SnIrSe3 in P2_1/m, No. 11
functional: r²SCAN+rVV10
volume-normalised absorption cross-section of a small spherical particle in water over 400–700 nm: 11 μm²/μm³
volume-normalised absorption cross-section of a small spherical particle in water over 700–1350 nm: 3.4 μm²/μm³

Sr2Sc2Sb2S in I4/mmm, No. 139, Mössbauer signal from 121Sb nuclei
functional: r²SCAN+rVV10
δ_IS (Sb, rel. to InSb): 1.51 mm/s
signed quadrupole coupling constant (QCC) of Sb: 0.90 mm/s
electric field gradient V_zz at Sb: -2.06 ×10²¹ V/m²
Sb quadrupolar asymmetry parameter η_Q: 0.00

Sr2FeF6 in P2_1/c, No. 14
functional: r²SCAN+U
Fe 3d PDOS per atom integrated over occupied states: 6.2
Fe 3d-band center vs. VBM (occupied states): -3.28 eV
F 2p PDOS per atom integrated over occupied states: 5.8
F 2p-band center vs. VBM (occupied states): -4.75 eV

Na2Rh2ZrO6 in C2/m, No. 12
functional: DFT (r2SCAN)
m*_DOS (electrons): 4.2 m_0
effective density of states in the conduction band at 300 K: 2.1e+20 cm^-3
energy distance from the lowest conduction band to the next: 0.20 eV
m_h: 6.7 m_0
valence band DOS mass: 6.3 m_0
N_v at 300 K: 3.9e+20 cm^-3

YAgHfS4 (110) in Imma, No. 74, terminated by half a layer of Ag, with S beneath, from the bulk band edges
functional: hybrid DFT (HSE06)
surface ionisation energy: 5.85 eV

Fe2RuGa3 in P4/mmm
functional: DFT (r2SCAN)
remark: doubtful: it relaxed to a cell whose proportions differ from the given one's by over 8%
ΔE_f: -0.09 eV/atom

BaEu2ZnO5 in Pnma, No. 62
functional: DFT (r2SCAN)
remark: may be too low, without LO-TO splitting
phonon cut-off frequency ν_max: 569 cm-1

ZnTi2MoO8 in P2/c, No. 13
functional: r²SCANh
calculated band-gap energy: 3.64 eV